With r²SCAN+rVV10, we obtain for orthorhombic AgY2RbTe4 (Cmcm, orthorhombic) a Rb 4p electron count per atom (filled states) of 6.0, an occupied Rb 4p band centre relative to the VBM of -11.06 eV, an Ag 4d electron count per atom (filled states) of 9.9, an occupied Ag 4d band centre relative to the VBM of -4.30 eV, an Y 4d electron count per atom (filled states) of 1.8 and a Te 5s electron count per atom (filled states) of 1.7. With r²SCAN, we obtain for monoclinic Ag2AsS2 (C2/m, monoclinic) an Ag 4d electron count per atom (filled states) of 9.8, an occupied Ag 4d band center relative to the Fermi level of -4.05 eV, an As 4s electron count per atom (filled states) of 1.7, an occupied As 4s band center relative to the Fermi level of -11.20 eV, an As 4p electron count per atom (filled states) of 3.1 and a S 3p electron count per atom (filled states) of 4.7. Calculations on η-carbide Ni2W4C with r²SCAN yield a W 5d electron count per atom (filled states) of 4.9, an occupied W 5d band center relative to the Fermi level of -3.45 eV, a Ni 3d electron count per atom (filled states) of 8.7, an occupied Ni 3d band center relative to the Fermi level of -2.66 eV, a C 2p electron count per atom (filled states) of 3.3 and an occupied C 2p band center relative to the Fermi level of -5.81 eV. Calculations on orthorhombic RhYGe3 (Pmn21, orthorhombic) with r²SCAN yield a Ge 4p electron count per atom (filled states) of 2.6 and an occupied Ge 4p band center relative to the Fermi level of -3.11 eV. Calculations on tetragonal AlGaNi6 (P4/mmm, tetragonal) with r²SCAN yield a Ni 3d electron count per atom (filled states) of 8.8, an occupied Ni 3d band center relative to the Fermi level of -2.03 eV, a Ga 4s electron count per atom (filled states) of 1.3, an occupied Ga 4s band center relative to the Fermi level of -7.37 eV, a Ga 4p electron count per atom (filled states) of 2.5 and an occupied Ga 4p band center relative to the Fermi level of -4.39 eV. Calculations on Rb3K3NiBr8 (R-3m) with r²SCAN+U+rVV10 yield a Rb 4p electron count per atom (filled states) of 6.0, an occupied Rb 4p band centre relative to the VBM of -9.13 eV, a K 3p electron count per atom (filled states) of 6.0, an occupied K 3p band centre relative to the VBM of -11.79 eV, a Ni 3d electron count per atom (filled states) of 8.3 and an occupied Ni 3d band centre relative to the VBM of -3.02 eV. With r²SCAN, we obtain for triclinic Mg2B2O5 (P1, triclinic) a B 2p electron count per atom (filled states) of 1.1, an occupied B 2p band centre relative to the VBM of -4.85 eV, an O 2p electron count per atom (filled states) of 5.2 and an occupied O 2p band centre relative to the VBM of -2.92 eV. Calculations on trigonal GaSiAsS (P3m1, trigonal) with r²SCAN+rVV10 yield a Ga 4s electron count per atom (filled states) of 1.1, an occupied Ga 4s band centre relative to the VBM of -7.67 eV, a Ga 4p electron count per atom (filled states) of 1.7, a Si 3p electron count per atom (filled states) of 2.6, an As 4s electron count per atom (filled states) of 1.6 and an occupied As 4s band centre relative to the VBM of -10.64 eV. Calculations on monoclinic BiPdSb (P21/m, monoclinic) with r²SCAN+rVV10 yield a Sb 5s electron count per atom (filled states) of 1.8, an occupied Sb 5s band center relative to the Fermi level of -9.28 eV, a Sb 5p electron count per atom (filled states) of 3.2 and an occupied Sb 5p band center relative to the Fermi level of -3.47 eV. With r²SCAN, we obtain for monoclinic Al11PdY (C2/m, monoclinic) an Y 4d electron count per atom (filled states) of 2.2, an occupied Y 4d band center relative to the Fermi level of -2.61 eV, a Pd 4d electron count per atom (filled states) of 9.3, an occupied Pd 4d band center relative to the Fermi level of -4.73 eV, an Al 3p electron count per atom (filled states) of 2.1 and an occupied Al 3p band center relative to the Fermi level of -4.41 eV. With r²SCAN+rVV10, we obtain for trigonal Cu2Mn2Sr3Sb4 (P-3m1, trigonal) a Sb 5p electron count per atom (filled states) of 4.6 and an occupied Sb 5p band centre relative to the VBM of -2.94 eV. Calculations on Sc8Ge3SbTe4 (R-3m) with r²SCAN yield a Sc 3d electron count per atom (filled states) of 1.8, an occupied Sc 3d band center relative to the Fermi level of -2.44 eV, a Ge 4s electron count per atom (filled states) of 1.5, an occupied Ge 4s band center relative to the Fermi level of -8.42 eV, a Ge 4p electron count per atom (filled states) of 3.5 and an occupied Ge 4p band center relative to the Fermi level of -1.97 eV. Calculations on TlSrLaBr6 (P-31c) with r²SCAN+rVV10 yield a Tl 6s electron count per atom (filled states) of 2.0, an occupied Tl 6s band centre relative to the VBM of -3.27 eV, a Tl 6p electron count per atom (filled states) of 0.8, a La 5d electron count per atom (filled states) of 1.6, a La 4f electron count per atom (filled states) of 0.2 and an occupied La 4f band centre relative to the VBM of -1.25 eV. With r²SCAN+rVV10, we obtain for rhombohedral Bi3Sn (R-3m, rhombohedral) a Sn 5s electron count per atom (filled states) of 1.7, an occupied Sn 5s band center relative to the Fermi level of -6.64 eV, a Sn 5p electron count per atom (filled states) of 2.4, an occupied Sn 5p band center relative to the Fermi level of -2.55 eV, a Bi 6s electron count per atom (filled states) of 1.8 and an occupied Bi 6s band center relative to the Fermi level of -10.77 eV. With r²SCAN, we obtain for orthorhombic Ir4WTa3 (Pmmm, orthorhombic) a Ta 5d electron count per atom (filled states) of 3.9, an occupied Ta 5d band center relative to the Fermi level of -3.06 eV, a W 5d electron count per atom (filled states) of 4.9, an occupied W 5d band center relative to the Fermi level of -2.90 eV, an Ir 5d electron count per atom (filled states) of 7.9 and an occupied Ir 5d band center relative to the Fermi level of -3.46 eV. With r²SCAN+rVV10, we obtain for TlBaYBr6 (P-31c) a Tl 6s electron count per atom (filled states) of 2.0, an occupied Tl 6s band centre relative to the VBM of -3.32 eV, a Tl 6p electron count per atom (filled states) of 0.8, a Ba 5p electron count per atom (filled states) of 6.0, an occupied Ba 5p band centre relative to the VBM of -11.69 eV and an Y 4d electron count per atom (filled states) of 1.7. With r²SCAN, we obtain for tetragonal Cr2LaSi2C (P4/mmm, tetragonal) a La 5d electron count per atom (filled states) of 2.3, a La 4f electron count per atom (filled states) of 0.2, an occupied La 4f band center relative to the Fermi level of -2.11 eV, a Cr 3d electron count per atom (filled states) of 5.1, an occupied Cr 3d band center relative to the Fermi level of -2.63 eV and a Si 3p electron count per atom (filled states) of 2.8. Calculations on trigonal GdSiBO5 (P31, trigonal) with r²SCAN yield a B 2p electron count per atom (filled states) of 1.0, an occupied B 2p band centre relative to the VBM of -6.03 eV, an O 2p electron count per atom (filled states) of 5.0 and an occupied O 2p band centre relative to the VBM of -3.04 eV. Calculations on monoclinic TiPbO3 (P21/c, monoclinic) with r²SCAN yield an O 2p electron count per atom (filled states) of 4.9 and an occupied O 2p band centre relative to the VBM of -2.79 eV. Calculations on BaCrTeO6 (C2) with r²SCAN yield a Ba 5p electron count per atom (filled states) of 5.9, an occupied Ba 5p band centre relative to the VBM of -10.93 eV, a Cr 3d electron count per atom (filled states) of 3.9, an occupied Cr 3d band centre relative to the VBM of -2.87 eV, a Te 5s electron count per atom (filled states) of 0.7 and an occupied Te 5s band centre relative to the VBM of -9.72 eV. Calculations on ScNi6Cu6 (Immm) with r²SCAN yield a Sc 3d electron count per atom (filled states) of 1.8, an occupied Sc 3d band center relative to the Fermi level of -2.67 eV, a Ni 3d electron count per atom (filled states) of 8.9, an occupied Ni 3d band center relative to the Fermi level of -1.80 eV, a Cu 3d electron count per atom (filled states) of 9.8 and an occupied Cu 3d band center relative to the Fermi level of -3.03 eV. With r²SCAN+rVV10, we obtain for monoclinic SnSrBa2Se4 (P2/m, monoclinic) a Ba 5p electron count per atom (filled states) of 6.0, an occupied Ba 5p band centre relative to the VBM of -12.60 eV, a Sn 5s electron count per atom (filled states) of 1.9, an occupied Sn 5s band centre relative to the VBM of -5.22 eV, a Sn 5p electron count per atom (filled states) of 1.7 and a Se 4p electron count per atom (filled states) of 5.2. Calculations on monoclinic Al2HgCl8 (C2/c, monoclinic) with r²SCAN+rVV10 yield a Hg 5d electron count per atom (filled states) of 10, an occupied Hg 5d band centre relative to the VBM of -5.23 eV, an Al 3p electron count per atom (filled states) of 1.5, a Cl 3p electron count per atom (filled states) of 5.5 and an occupied Cl 3p band centre relative to the VBM of -1.64 eV. Calculations on LiTlY2S4 (Cmcm) with r²SCAN yield a Tl 6s electron count per atom (filled states) of 1.9, an occupied Tl 6s band centre relative to the VBM of -3.81 eV, a Tl 6p electron count per atom (filled states) of 0.8, an Y 4d electron count per atom (filled states) of 1.7, a S 3p electron count per atom (filled states) of 4.9 and an occupied S 3p band centre relative to the VBM of -2.07 eV. With r²SCAN, we obtain for orthorhombic AuLa3Ge2 (Pnma, orthorhombic) a La 5d electron count per atom (filled states) of 2.1, an occupied La 5d band center relative to the Fermi level of -1.98 eV, a La 4f electron count per atom (filled states) of 0.2, an occupied La 4f band center relative to the Fermi level of -1.55 eV, an Au 5d electron count per atom (filled states) of 9.5 and an occupied Au 5d band center relative to the Fermi level of -5.30 eV. With r²SCAN, we obtain for rhombohedral Rh3Tl2KF12 (R-3m, rhombohedral) a Rh 4d electron count per atom (filled states) of 7.1, an occupied Rh 4d band centre relative to the VBM of -2.08 eV, a F 2p electron count per atom (filled states) of 5.6 and an occupied F 2p band centre relative to the VBM of -4.44 eV. With r²SCAN, we obtain for monoclinic HfCu2Na2Se4 (C2/m, monoclinic) a Cu 3d electron count per atom (filled states) of 9.8, an occupied Cu 3d band centre relative to the VBM of -2.53 eV, a Hf 5d electron count per atom (filled states) of 2.7, a Se 4p electron count per atom (filled states) of 4.9 and an occupied Se 4p band centre relative to the VBM of -3.76 eV. Calculations on monoclinic C5H9Br4FeN2 (P21, monoclinic) with r²SCAN+rVV10 yield a C 2p electron count per atom (filled states) of 2.9, an occupied C 2p band centre relative to the VBM of -5.11 eV, a Br 4p electron count per atom (filled states) of 5.5 and an occupied Br 4p band centre relative to the VBM of -1.30 eV. With r²SCAN+U, we obtain for triclinic RuCoBaO5 (P-1, triclinic) a Ba 5p electron count per atom (filled states) of 5.9, an occupied Ba 5p band centre relative to the VBM of -11.15 eV, a Co 3d electron count per atom (filled states) of 6.9, an occupied Co 3d band centre relative to the VBM of -4.79 eV, a Ru 4d electron count per atom (filled states) of 5.5 and an occupied Ru 4d band centre relative to the VBM of -4.48 eV. With r²SCAN, we obtain for tetragonal Sn4Pd3IrSc2 (P-4m2, tetragonal) a Sn 5s electron count per atom (filled states) of 1.4, an occupied Sn 5s band center relative to the Fermi level of -8.00 eV, a Sn 5p electron count per atom (filled states) of 2.9 and an occupied Sn 5p band center relative to the Fermi level of -3.39 eV. With r²SCAN+U, we obtain for rhombohedral BaNi3C4O12 (R32, rhombohedral) an O 2p electron count per atom (filled states) of 4.9 and an occupied O 2p band centre relative to the VBM of -3.71 eV. Calculations on Np3Te4 (I-43d) with r²SCAN+rVV10 yield a Np 6d electron count per atom (filled states) of 2.1, a Np 5f electron count per atom (filled states) of 4.3, an occupied Np 5f band center relative to the Fermi level of -1.55 eV, a Te 5s electron count per atom (filled states) of 1.6, an occupied Te 5s band center relative to the Fermi level of -12.22 eV and a Te 5p electron count per atom (filled states) of 4.3.